1. PtIrMo$_{6}$ in P4/mmm, No. 123: PET-MAD-S 1.6 (machine-learned potential) Hill-averaged shear modulus G$_{H}$ 65.70 GPa, E$_{VRH}$ 181.1 GPa, C11 279.9 GPa, C12 227.7 GPa, C13 232.1 GPa, C33 285.2 GPa
2. actinium sulfide in Pnma, No. 62, (013) face: r²SCAN surface electron affinity (semilocal DFT) 3.10 eV, surface ionization potential (semilocal DFT) 4.62 eV
3. BaPtSn2Si in I4mm: HSE12s cell volume per atom 24.1 Å3/atom
4. manganese hexafluorotitanate in Fm-3m, No. 225, ε_[111] = -2%, uniaxial: MS-B86bl largest single-site spin moment (m$_{max}$) 4.624 μ_B, strain energy E$_{s}$ 1.051 meV per atom, applied uniaxial stress (σ > 0 for tension) -0.796 GPa
5. Sc$_{5}$GeS$_{4}$ in I4/m, No. 87: r²SCAN square root of the mean-square Fermi velocity 0.62 ×10⁶ m/s, logarithmic moment ω$_{ln}$ of the Eliashberg function 22 meV, Allen–Dynes root-mean-square phonon frequency ω$_{2}$ 25 meV, Eliashberg function moment 2∫ω α²F(ω) dω 250 meV², λ-weighted median phonon energy 21 meV, ħω_max 38 meV
6. copper aluminum oxide in Pna2$_{1}$, No. 33: r²SCAN lowest zone-centre optic mode frequency (negative when imaginary) 63.88 cm-1
7. Bi$_{2}$Se$_{2}$Te in R3m, No. 160, 2D form, 2-layer-thick film: r²SCAN+D3(BJ) cleavage energy E$_{cl}$ 0.34 J/m²
8. ThTi6N2 in P21212, no spin: r²SCAN formation energy per atom -0.94 eV per atom
9. Zr$_{2}$TiLiO$_{6}$ in I4/m, No. 87: v2-sregTM electronic density of states near the Fermi level (within about 0.2 eV) 0.287 states/eV per atom
10. Mg0.754Zn0.246O in Fm-3m, random alloy: r²SCAN mixing energy per atom (ΔE$_{mix}$) -2.3 meV per atom, solid-solution interaction parameter W -0.024 eV per shared site, D$_{calc}$ 4.45 g/cc, relative volume deviation from Vegard's law 0.1 %
11. MnBi$_{10}$Te$_{7}$ in P-3m1, No. 164: r²SCAN+rVV10 K$_{0}$ 37 GPa
12. CaLaCuS3 in Pnma: r²SCAN shifted to the HSE06 gap theoretical absorption onset energy minus bandgap 0.29 eV, energy at which direct absorption first reaches 10 per micrometre 3.36 eV, α$_{dir}$(589 nm) 0.26 per μm, limiting efficiency of a 0.5-micrometre-thick solar cell based on the direct absorption spectrum 16.5 %
13. cesium lithium chromate in P2$_{1}$/c, No. 14: r²SCAN lattice vibrational free energy at 50 K 68 meV per atom, lattice vibrational free energy at 100 K 64 meV per atom, lattice vibrational free energy at 200 K 49 meV per atom, lattice vibrational free energy at 298 K 26 meV per atom, lattice vibrational free energy at 600 K -80 meV per atom, lattice vibrational free energy at 1000 K -274 meV per atom
14. SnCaS$_{3}$ in Pnma, No. 62: r²SCAN shifted to the HSE06 gap a-axis refractive index at 589 nm 3.20, index of refraction along b at a wavelength of 589 nm 3.07, refractive index n in the crystallographic c direction at λ = 589 nm 2.83
15. In4Se3 in Pnnm, As on Se's site, site 4g at 0.35 0.1 0: DD-RSH-CAM E(-/0) - E$_{VBM}$ 0.00 eV, E$_{CBM}$ - E(-/0) 0.59 eV
16. FeGe(OH)6 in P1: r²SCAN+rVV10 net magnetization 0.14 Bohr magnetons per atom